With r²SCAN+rVV10, we obtain for AuSiP (R3m) a maximum acousto-optic figure of merit M<sub>2</sub> for longitudinal waves of 253.01 10⁻¹⁵ s³/kg, a maximum Brillouin figure of merit n⁷p²/(ρv) of 5597 10⁻⁹ m² s/kg, a mean refractive index change per unit pressure of 41.84 10⁻³ per GPa and a maximum stress-optic coefficient of 33.8 per TPa.
With r2SCAN, we obtain for the O 1s core level of V<sub>4</sub>SrO<sub>9</sub> (P4/n) (reference: IrO2, in space group 136) an electron binding energy with the valence band edge E<sub>v</sub> taken as zero of 530.27 eV, a BE shift of 0.27 eV, an initial-state term of the binding energy shift ΔE<sub>B</sub> of -1.06 eV and a final-state contribution to the core-level shift of 1.33 eV.
With r2SCAN, we obtain for Pr<sub>3</sub>B<sub>2</sub>O<sub>6</sub>Cl<sub>3</sub> (P6<sub>3</sub>/m) a nearest-neighbour B–O distance of 1.37 Å, a nearest-neighbour Pr–O distance of 2.44 Å and a nearest-neighbour Pr–Cl distance of 2.89 Å.
Calculations on Sr3Co2O5Br2 (Ccce) with r²SCAN+U+rVV10 yield a saturation magnetic polarisation J<sub>s</sub> of 0.00 T and an energetic preference for ferromagnetism over the lowest-lying alternative ordering of -276 meV per magnetic atom.